Computed values

BaSc₂Te₄ (space group Pnma), scandium self-interstitial by r²SCAN+rVV10 with HSE06 band edges (remark: further charges may be stable) => zero phonon line (electron capture at charge +3) 0.72 eV, relaxation energy (electron capture at charge +3) 0.23 eV, mean phonon energy (electron capture at charge +3) 25 meV, lower bound on the Huang Rhys factor (electron capture at charge +3) 9.1, classical barrier to nonradiative capture (electron capture at charge +3) 0.27 eV, emission peak if radiative (electron capture at charge +3) 0.50 eV
ordered Mg₀.₇₅Cd₀.₂₅Te (space group P-4m2), hole-type charge carriers by r²SCAN + spin-orbit coupling => Seebeck coefficient at 900 K (doping 1e+18 per cm³) 680 μV/K, Seebeck coefficient at 900 K (doping 1e+19 per cm³) 482 μV/K, Seebeck coefficient at 900 K (doping 1e+20 per cm³) 287 μV/K, Seebeck coefficient at 900 K (doping 1e+21 per cm³) 123 μV/K
In₂Ga₄O₉ (space group C2/m), temperature: 300 by r²SCAN => lattice thermal conductivity along c at 300 K by the Boltzmann equation in r2SCAN 11.24 W/(m K)
γ-Si3N4 (space group Fd-3m), P on N's site, in the growth that favours it most by r²SCAN with HSE06 band edges (remark: further charges may be stable) => formation energy with Fermi level at valence band top (charge +3) 0.96 eV, formation energy with Fermi level at valence band top (charge +2) 2.09 eV, formation energy with Fermi level at valence band top (charge +1) 3.32 eV, formation energy with Fermi level at valence band top (charge 0) 5.11 eV, formation energy with Fermi level at valence band top (charge -1) 9.60 eV
TiN (110)–monolayer WSSe (S side down) interface by r²SCAN+rVV10 => unrelaxed work of separation 1.150 J/m², spacing 2.534 Å, work function of the contact 3.065 eV, change of vacuum level on adding the sheet 0.581 eV
Rb₂LiYSb₂ (space group Ibam) by r²SCAN+rVV10 => mean Bader charge (Rb) 0.73 e, mean Bader charge (Li) 0.88 e, mean Bader charge (Y) 1.63 e, mean Bader charge (Sb) -1.99 e
Pd₆AuSn (space group P-6m2) by HSE => volume 16 Å³ per atom
ordered Mg₀.₅Zn₀.₅S (space group Pna2₁) by r²SCAN => elastic constant (C44) 23.9 GPa, elastic constant (C55) 22.4 GPa, elastic constant (C66) 26.3 GPa
Sc4PdAu2Ga (space group R-3m) by r²SCAN (remark: metallic, and in good metals electrons carry most of the heat) => bulk over shear modulus 2.73, longitudinal sound speed 4.44 km/s, transverse sound speed 2.20 km/s, mean sound speed 2.47 km/s, Debye temperature 276 K, minimum lattice thermal conductivity 0.69 W/(m K)
Ta₃Pt₄Cu (space group Pmmm) by HISS => lowest optical phonon at the zone centre (negative if imaginary) 46.88 cm⁻¹
LuS (100) deposited on LiZn (100) by r²SCAN+rVV10 => work of separation 1.07 J/m², shortest distance across 2.45 Å, contact potential -1.03 eV
SrN2 (space group I4/mmm) by r²SCAN => bulk over shear modulus 1.98, longitudinal sound speed 5.51 km/s, transverse sound speed 3.03 km/s, mean sound speed 3.37 km/s, Debye temperature 403 K, minimum lattice thermal conductivity 1.0 W/(m K)
melt-quenched amorphous HfSiNO (atomic ratio Hf:Si:N:O = 18.2:18.2:18.2:45.5), lithium interstitial by HSE (remark: this method failed its lab check in oxides; a learned potential made the glass; the carrier often lies away from the defect) => standard deviation over sites of the transition level above valence band (+1/0) 0.24 eV
YPt₃B (space group P4mm) by r²SCAN => field gradient Vzz (Y) 2.26 ×10²¹ V/m², field gradient's asymmetry (Y) 0.00, field gradient Vzz (B) -0.83 ×10²¹ V/m², field gradient's asymmetry (B) 0.00, quadrupole coupling size (B) 0.814 MHz, highest NQR line (B) 0.407 MHz
Hf₄Ru₅In (space group P4/mmm) by r²SCAN => nearest neighbours (Hf–Ru) 2.73 Å, nearest neighbours (Ru–In) 2.82 Å
NiPuCl₆ (space group C2/m) by r²SCAN+U+rVV10 => nearest neighbours (Ni–Cl) 2.40 Å, nearest neighbours (Pu–Cl) 2.58 Å
SrAu₂ZnGa (space group I-4m2) by GGA-PBEsol => bulk modulus 77 GPa
K₂ZnSnTe₄ (space group I-42m) by HSE => computed band gap 1.3 eV
Rb3Cu3P2 (space group R-3m) by r²SCAN + spin-orbit coupling => valence spin splitting 0.00 meV, valence spin splitting coefficient α 0.00 eV Å, conduction spin splitting 0.00 meV, conduction spin splitting coefficient α 0.00 eV Å
1T-PtS₂ by r²SCAN + spin-orbit coupling (remark: The undoped crystal's own electrons and holes change the coefficient by 10 μV/K or more up to 10¹⁸ per cm³ at 600 K and up to 10¹⁹ at 900 K, and the second set's often at heavier doping and lower temperature too. Those values, of which some even have their sign reversed, hang on the gap, and on giving electrons and holes the same relaxation time. r2SCAN usually makes a gap too narrow. HSE06 gives these bands a gap of 1.30 eV) => undoped conductivity over relaxation time (a, 600 K) 0.0069 ×10¹⁸ per Ω m s, undoped conductivity over relaxation time (a, 900 K) 0.21 ×10¹⁸ per Ω m s, undoped conductivity over relaxation time (c, 600 K) 0.0063 ×10¹⁸ per Ω m s, undoped conductivity over relaxation time (c, 900 K) 0.18 ×10¹⁸ per Ω m s
Bi₄GeSe₇ (space group P-3m1), neutral selenium vacancy defect by HSE06+D3 => change of the net moment by a vacancy 0.00 μB
YAgSnS3 (space group C2/m) by r²SCAN => electron mass (at 5° from a) 0.20 m_e, electron mass (along b) 0.32 m_e, electron mass (at 5° from the normal to the ab plane) 0.54 m_e
Nd₂NiGa₁₂ (space group P4/nbm) by r²SCAN (remark: 4f levels left out) => computed band gap 0.0 eV
InOCl (space group Pmmn) by r²SCAN+rVV10 => mean electron mass 0.35 electron masses